Crystal; Symmetry; Theory; Result
GeBi₂S₄; R-3m; rev-vdW-DF2; conventional cell volume (hexagonal axes, Z = 3) 490.2 Å³
B1-MoN; Fm-3m; DFT (LDA); conventional cell volume (Z = 4) 78.47 Å³
titanium orthosilicate (TiSiO₄); Pmma; DFT (PBE); "conventional cell volume 249.5 Å³; number of atoms in the cell 12"
In₃Y₂SbTe₆; Cm; DFT (PBEsol); "conventional cell volume 777.8 Å³; number of formula units Z 2"
ordered Mg₀.₅Zn₀.₅O; Pmmn; PET-MAD-S 1.6 (machine-learned potential); "conventional cell volume (8 atoms) 76.10 Å³; volume per atom 9.513 Å³"
Ti2PtPd; Cmmm; EAM (force field); conventional cell volume (8 atoms) 130.6 Å³
AuSn₄P₂; C2/m; rev-vdW-DF2; "conventional cell volume 368.1 Å³; number of atoms in the cell 14; volume per atom 26.30 Å³"
antimony selenide (Sb₂Se₃); C2/m; PBE+D3(BJ); "conventional cell volume (Z = 4) 522.3 Å³; volume per atom 26.11 Å³"
Ti₂WNbRu₄; P4/mmm; DFT (PBEsol); "conventional cell volume 117.0 Å³; number of atoms in the cell 8"
La₈Ir₅Pt; I-4; DFT (r2SCAN); "conventional cell volume 733.6 Å³; number of atoms in the cell 28"
Cd₄Zn₂Se₅Te; Cm; PET-OMat-S (machine-learned potential); "conventional cell volume 689.7 Å³; number of atoms in the cell 24"
tin telluride (SnTe); P6₃/mmc; DFT (LDA); conventional cell volume (Z = 2) 124.4 Å³
Y₃Mg₃RhZn₂; P-62m; DFT (r2SCAN); conventional cell volume (Z = 1) 199.8 Å³
CaCdPH; R-3m; SOGGA11; "conventional cell volume (hexagonal axes) 478.9 Å³; number of formula units Z 6"
BaNd₂S₄; Pnma; r2SCAN+rVV10; "conventional cell volume 748.4 Å³; number of atoms in the cell 28"
Pd₃InSn₂; P6/mmm; DFT (PBEsol); conventional cell volume (Z = 1) 120.2 Å³
Li₃UO₃N; C2/m; DFT (r2SCAN); "conventional cell volume 359.4 Å³; number of atoms in the cell 32"
TiSSe; P6₃mc; PBE+D3(BJ); conventional cell volume (6 atoms) 119.3 Å³
ScZrCo2; Cmmm; DFT (r2SCAN); "conventional cell volume 128.7 Å³; number of formula units Z 2"
FePd₂Co₂Pt₄; Cm; EAM (force field); "conventional cell volume 243.8 Å³; number of atoms in the cell 18"
Tl₂Ag₂HgF₆; C2/m; DFT (r2SCAN); "conventional cell volume 385.0 Å³; number of formula units Z 2"
RuSF₂; P2₁/m; r2SCAN+rVV10; "conventional cell volume 228.0 Å³; number of atoms in the cell 16"
Nb₃W₂Si₃C; P6₃/mcm; r2SCAN+rVV10; "conventional cell volume 251.3 Å³; number of formula units Z 2; volume per atom 13.96 Å³"
CrMn₃NiSb₄; Pm; DFT (r2SCAN); "conventional cell volume 181.8 Å³; number of formula units Z 1"
Ag₂CeYSe₄; C2/m; DFT (PBEsol); "conventional cell volume (16 atoms) 374.9 Å³; volume per atom 23.43 Å³"
La₆TlIn₃; Pmm2; DFT (r2SCAN); "conventional cell volume 324.9 Å³; number of formula units Z 1"
Ga₂AlBP₄; P3m1; PET-MAD-S 1.6 (machine-learned potential); "conventional cell volume 145.1 Å³; number of formula units Z 1"
NbIO6; P21/c; r2SCAN+rVV10; conventional cell volume (16 atoms) 197.3 Å³
Hf₄Nb₂CN₅; P-3m1; PW91; "conventional cell volume 139.3 Å³; number of atoms in the cell 12"
barium peroxide (BaO₂); Cmmm; DFT (PBEsol); "conventional cell volume 98.64 Å³; number of formula units Z 2"
Pb4ZnS5; I4; DFT (LDA); "conventional cell volume 472.6 Å³; number of atoms in the cell 20"
HfZr3Si8; Cm; DFT (r2SCAN); "conventional cell volume 398.6 Å³; number of formula units Z 2"